{"formula": "Na4LaPtSi3", "sg": "Pmmn", "xc": "r²SCAN", "cell volume V [Å³]": 479.3, "number of formula units Z": 2, "volume per atom [Å³]": 26.63}
{"formula": "InSe", "sg": "P41212", "xc": "r²SCAN", "cell volume V [Å³]": 592.1, "number of formula units Z": 8}